Computed values

Calculations on Mg2Zn2SeTe3 (Cm) with MACE-MPA-0 (machine-learned potential) yield a heat of formation of -0.75 eV per atom.
With DFT (r2SCAN), we obtain for YFe4Ge2 (Pnnm) (no spin) a heat of formation of 0.08 eV per atom.